| Compound | Space group | Functional | Result |
|---|---|---|---|
| RbS2Y | No. 166 | r2SCAN+rVV10 | field gradient Vzz (Rb) -6.88 ×10²¹ V/m²; field gradient's asymmetry (Rb) 0.00; quadrupole coupling size (Rb) 22.2 MHz; highest NQR line (Rb) 11.1 MHz; field gradient Vzz (Y) 2.17 ×10²¹ V/m²; field gradient's asymmetry (Y) 0.00 |
| BiRuSc4 | No. 15 | r²SCAN | field gradient Vzz (Ru) -12.0 ×10²¹ V/m²; field gradient's asymmetry (Ru) 0.16; quadrupole coupling size (Ru) 134 MHz; highest NQR line (Ru) 39.9 MHz; field gradient Vzz (Bi) 29.3 ×10²¹ V/m²; field gradient's asymmetry (Bi) 0.25 |
| IrNb2Ni | No. 123 | r²SCAN | field gradient Vzz (Nb) 2.90 ×10²¹ V/m²; quadrupole coupling size (Nb) 22.4 MHz; highest NQR line (Nb) 3.73 MHz; field gradient Vzz (Ni) -3.02 ×10²¹ V/m²; field gradient's asymmetry (Ni) 0.00 |
| AuBr3Fr | No. 139 | r2SCAN+rVV10 | field gradient Vzz (Fr) 0.79 ×10²¹ V/m² |
| As2NiSc2 | No. 186 | r²SCAN | field gradient Vzz (Ni) 0.41 ×10²¹ V/m²; field gradient's asymmetry (Ni) 0.00; quadrupole coupling size (Ni) 1.62 MHz; highest NQR line (Ni) 0.812 MHz |
| La2CoIn | P4/mmm | r²SCAN | field gradient Vzz (La) 1.81 ×10²¹ V/m²; field gradient's asymmetry (La) 0.00; quadrupole coupling size (La) 9.01 MHz; highest NQR line (La) 1.93 MHz; field gradient Vzz (Co) 1.11 ×10²¹ V/m²; field gradient's asymmetry (Co) 0.00 |
| Br5CuKPu | No. 15 | r2SCAN+U | field gradient Vzz (K) 1.96 ×10²¹ V/m²; field gradient's asymmetry (K) 0.08; quadrupole coupling size (K) 2.85 MHz; highest NQR line (K) 1.43 MHz; field gradient Vzz (Cu) -0.56 ×10²¹ V/m²; field gradient's asymmetry (Cu) 0.72 |
| Cr2Te4Zn | No. 227 | r2SCAN+rVV10 | field gradient Vzz (Zn) 0.00 ×10²¹ V/m²; field gradient Vzz (Cr) -1.11 ×10²¹ V/m²; field gradient's asymmetry (Cr) 0.00; quadrupole coupling size (Cr) 4.03 MHz; highest NQR line (Cr) 2.01 MHz; field gradient Vzz (Te) 11.3 ×10²¹ V/m² |
| AgCa2Zn3 | No. 69 | r²SCAN | field gradient Vzz (Ag) 8.80 ×10²¹ V/m²; field gradient's asymmetry (Ag) 0.08 |
| Li3ErAs2 | P-3m1 | r²SCAN | field gradient Vzz (As) 0.78 ×10²¹ V/m²; field gradient's asymmetry (As) 0.00; quadrupole coupling size (As) 5.84 MHz; highest NQR line (As) 2.92 MHz |
| RuSbSc4 | No. 11 | r²SCAN | field gradient Vzz (Ru) -4.86 ×10²¹ V/m²; field gradient's asymmetry (Ru) 0.74; quadrupole coupling size (Ru) 54.1 MHz; highest NQR line (Ru) 14.9 MHz; field gradient Vzz (Sb) 12.8 ×10²¹ V/m²; field gradient's asymmetry (Sb) 0.42 |
| CsGaO8Se2 | No. 12 | r²SCAN | field gradient Vzz (Cs) -6.69 ×10²¹ V/m²; field gradient's asymmetry (Cs) 0.66; quadrupole coupling size (Cs) 0.555 MHz; highest NQR line (Cs) 0.113 MHz; field gradient Vzz (Ga) 1.41 ×10²¹ V/m²; field gradient's asymmetry (Ga) 0.45 |